DFT results

compound; symmetry; case; method; result
Mg6Ag5Sn; Immm; -; WC; electronic DOS in a window of about ±0.4 eV centered on the Fermi energy 0.266 states/eV per atom
monoclinic Ge1 Ni8 Rh2; C2/m; -; DFT (r2SCAN); "net magnetization 0.55 T; spin polarisation at the Fermi level -49 %"
orthorhombic Ba2 Ga3 Ge1; Fmmm; -; DFT (r2SCAN); avg. Im ε_inter for λ from 800 to 2500 nm 16
tetragonal Ca1 F4 La2 S2; I4/mmm; -; DFT (r2SCAN); "distance to the convex hull 5 meV atom⁻¹; cohesion energy 5.87 eV atom⁻¹; ρ_calc 4.90 g/cm^3"
P63mc AlN(10-10) on P42/mnm SnO2(100), fit 2; -; -; r2SCAN+rVV10 with HSE06 band edges; "valence band step from SnO2 to AlN 1.79 eV; conduction band step from SnO2 to AlN 4.58 eV"
orthorhombic Cd3 Se2 Te3 Zn2; Imm2; (100) face, 8.7 Å thick film; DFT-PBEsol; CBM depth below vacuum 3.9 eV
CsYMnSe3; Cmcm; -; DFT (r2SCAN); K0 25 GPa
tetragonal Ge1 Rh2 Y1; I4/mmm; -; DFT (r2SCAN); atomic volume 17 Å³/atom
triclinic Cd1 Hg1 O6 V2; P1; ordering with P1 symmetry, 50% of pairs unlike; DFT-PBEsol; energy per atom referenced to the P1-ordered phase with 100% unlike pairs 18.38 meV atom⁻¹
rhombohedral Mg1 Ni9 Y2; R3m; -; SevenNet-0 (machine-learned potential); "Hill shear modulus 50.81 GPa; isotropic Young's modulus in the Voigt–Reuss–Hill (VRH) scheme 135.7 GPa; elastic constant C11 208.7 GPa; elastic constant C12 106.2 GPa; elastic constant C13 96.46 GPa; elastic constant C33 221.8 GPa"
monoclinic Gd1 O6 Sr2 Ta1; C2/m; -; hybrid DFT (HSE06); calculated VBM–CBM gap 5.1 eV
Cd4TeSe3; I-42m; -; hybrid DFT (HSE06); calculated lowest direct bandgap 1.47 eV